Compound & Space group & System & Functional & Remark & Result \\
\hline
Ca3ZnAl3Ge2 & P-62m & (10-10) surface, 18.1 Å film & optB88-vdW & - & surface energy per unit area 1.0 J/m^2 \\
KBaScMoO6 & P4/nmm & (102) surface & r2SCAN & - & surface energy per unit area 1.0 J/m^2 \\
Al10Si2O19 & Pm & - & r2SCAN & - & m*$_{h}$,b 1.6 m0 \\
LaAu$_{3}$B & Pm$\bar{3}$m & - & HSE06 & - & bulk elastic modulus 119 GPa \\
P63cm YInO3(11-20) on F-43m BeTe(110) & - & - & r2SCAN+rVV10 with HSE06 band edges & - & valence band offset of YInO$_{3}$ with respect to BeTe -2.53 eV; conduction band offset of YInO$_{3}$ with respect to BeTe -1.34 eV \\
MnIrPt$_{6}$ & I4/mmm & (001)-plane biaxial strain: +2.4% & r2SCAN & - & calculated bandgap 0.0 eV \\
RbCdIrCl6 & P312 & - & r2SCAN+rVV10 & - & bulk elastic modulus 22 GPa \\
ScRh2CuB & P4/mmm & - & PET-OMat-S (machine-learned potential) & - & heat of formation -0.6 eV atom⁻¹ \\
Y in place of Ni at the interface of NiSi2(111) on Si(111), type B & - & 1.95×10¹⁴ per cm² & HSE06 & another sort of site lies lower; a lone dopant may differ; an idealized interface; the same calculation in r2SCAN failed its lab check & interfacial segregation energy relative to bulk NiSi$_{2}$ -2.83 eV; n-SBH shift relative to the undoped interface -0.81 eV \\
Pd(001)/Sr$_{2}$TiO$_{4}$(001) (K2NiF4 structure) & - & - & r2SCAN+rVV10 with HSE06 band edges & - & electron Schottky barrier 1.29 eV \\
ScMgSn & P4/nmm & - & r2SCAN & - & magnetic moment 0.0 μB/atom \\
Zn$_{2}$(SeO$_{3}$)F$_{2}$ & Pnma & - & r2SCAN shifted to the HSE06 gap & - & a-axis refractive index at 589 nm 1.82; refractive index at 589 nm for light polarized along b 1.86; refractive index at 589 nm for light polarized along c 1.74 \\
MgCdGe$_{2}$As$_{4}$ & I$\bar{4}$ & at 300 kelvin & r2SCAN+rVV10 & - & grain-interior phonon thermal conductivity parallel to a at 100 nm grain size 3.9 W/m-K; κ$_{L}$ along b in a single 100 nm grain 3.9 W/m-K; c-axis lattice thermal conductivity of a single 100 nm grain 3.2 W/m-K \\
Ca$_{6}$La$_{2}$Mn$_{7}$CrO$_{24}$ & P$\bar{1}$ & - & r2SCAN+U & - & Ca-3d N(E$_{F}$) per eV per Ca atom 0.003; La-5d N(E$_{F}$) per eV per La atom 0.004; La-4f N(E$_{F}$) per eV per La atom 0.002; Mn-3d N(E$_{F}$) per eV per Mn atom 0.23; Cr-3d N(E$_{F}$) per eV per Cr atom 0.009; O-2p N(E$_{F}$) per eV per O atom 0.039 \\
monoclinic Sr$_{2}$SiO$_{4}$ & - & temperature: 300 & Boltzmann equation in the hybrid HSE06 & - & HSE06-BTE ⟨κ$_{l}$⟩ at room temperature 1.72 W/m-K; HSE06 Boltzmann-transport lattice thermal conductivity κ$_{l}$ along the poorest-conducting direction at room temperature 1.44 W/m-K; anisotropy factor κ$_{lat}$(max)/κ$_{lat}$(min) at room temperature from the BTE with the HSE06 hybrid functional 1.46; phonon ⟨Γ/ω⟩ at room temperature (HSE06, BTE) 3.50 %; relative coherence contribution to the lattice thermal conductivity at room temperature (BTE, HSE06) 25.00 % \\
Mn$_{2}$Pd$_{6}$Ag & C2/m & - & r2SCAN & - & distance between the nearest manganese and palladium atoms 2.70 Å; distance between the nearest palladium and silver atoms 2.75 Å \\
RbAgTiBr$_{6}$ & P312 & - & r2SCAN+rVV10 & - & in-plane (ab) electron effective mass 4.0 m0; electron effective mass along c 9.2 m0 \\
GeSiO4 & P-421m & (001) surface, 16.8 Å film & LDA & - & calculated lowest direct band-gap energy E$_{dir}$ 1.049 eV \\
cubic LaSn$_{3}$(110) contact on tetragonal CuPN$_{2}$(110) & - & - & r2SCAN+rVV10 with HSE06 band edges & this method failed a lab check: a barrier's change between two metals on one substrate & electron Schottky barrier 2.12 eV; hole Schottky barrier 1.16 eV \\
(111) B2 MgRh surface & - & top layer Rh, then Mg & r2SCAN & - & workfunction 4.4 eV \\
Tm$_{3}$PbC & Pm$\bar{3}$m & - & r2SCAN & - & shear modulus G 69.5 GPa; elastic modulus (E) 166 GPa; ν 0.19; D$_{calc}$ 10.9 g/cm3; bulk modulus B 90.3 GPa; universal anisotropy index A^U 0.07 \\
CaGe$_{3}$S$_{4}$ & Pm & - & r2SCAN+rVV10 & - & shear modulus G 30 GPa; elastic modulus (E) 73 GPa \\
ZrVW & Imma & - & r2SCAN & - & mean atomic volume 17 Å³ per atom \\
CaFe2O4-type MgAl$_{2}$O$_{4}$ & - & Mg self-interstitial (Mg$_{\mathrm{i}}$) & HSE06 & further charges may be stable & (2+/+) level relative to the valence band maximum 5.90 eV; (2+/+) level's depth below the conduction band minimum 1.23 eV \\
ScSbO$_{4}$ & Cmmm & - & r2SCAN & - & electron band mass 0.36 m0 \\
CsBe2F5 & P4132 & - & r2SCAN & - & B/G 2.42; compressional wave velocity 3.44 km s⁻¹; transverse speed of sound 1.78 km s⁻¹; average elastic wave velocity v$_{m}$ 1.99 km s⁻¹; Debye temp. 238 K; minimum lattice thermal conductivity κ$_{min}$ 0.63 W/m-K \\
LiZnGa$_{3}$As$_{4}$ & I222 & - & HSEsol & - & heat of formation -0.5 eV atom⁻¹ \\
Cs2SnClBr5 & I4mm & - & OFR2 & - & heat of formation -1.5 eV atom⁻¹ \\
A15 Nb$_{3}$Si & - & +0.8% strain applied along the [001] axis & PBEsol+DMFT & - & largest screened d-shell local moment in the paramagnetic phase 0.140 μB; instantaneous d-shell moment (maximum over sites) 1.728 μB; mass enhancement m*/m 1.113 \\
PdPtBi & C2/m & - & r2SCAN & - & Bi NQCC (absolute value) 56.0 MHz; frequency of the uppermost Bi NQR line 8.74 MHz \\
C$_{14}$H$_{12}$F$_{4}$Br$_{2}$N$_{2}$ & P2$_{1}$/c & - & r2SCAN+D4 & doubtful: it includes the strain energy of another functional's geometry & heat of formation -0.3 eV atom⁻¹ \\
BaGa2Te2S2 & Cccm & - & r2SCAN+rVV10 & - & S NQCC (absolute value) 15.9 MHz; frequency of the uppermost S NQR line 8.22 MHz \\